According to r2SCAN, WVB₂ (I4₁md, no. 109) (along: 0 0 1) has an ideal tensile strength along the c axis of 37.6 GPa.